Calculated properties

compound & symmetry & theory & result \\
\hline
tetragonal PaSbTe & No. 129 & r²SCAN+rVV10 & sizes of spin moments (with spin-orbit coupling, Pa) 1.05 μB \\
monoclinic RaCeCl$_{4}$ & No. 15 & r²SCAN+U & sizes of spin moments (with spin-orbit coupling, Ce) 1.28 μB \\
trigonal VW$_{2}$Se$_{4}$S$_{2}$ & No. 156 & r²SCAN+rVV10 & sizes of spin moments (with spin-orbit coupling, V) 1.01 μB; net spin moment (with spin-orbit coupling) 1.04 μB per formula unit \\
Fr4RhO4 & C2/m & r²SCAN+rVV10 & sizes of spin moments (with spin-orbit coupling, Rh) 1.32 μB; sizes of spin moments (with spin-orbit coupling, O) 0.29 μB \\
CsUZrTe5 & Pmma & r²SCAN+rVV10 & sizes of spin moments (with spin-orbit coupling, U) 2.09 μB \\
orthorhombic Fe$_{2}$Rh$_{3}$Pt$_{3}$ & No. 47 & DFT-r2SCAN & sizes of spin moments (with spin-orbit coupling, Fe) 3.46 μB; sizes of spin moments (with spin-orbit coupling, Rh) 0.44 μB; sizes of spin moments (with spin-orbit coupling, Pt) 0.22 μB; net spin moment (with spin-orbit coupling) 8.53 μB per formula unit \\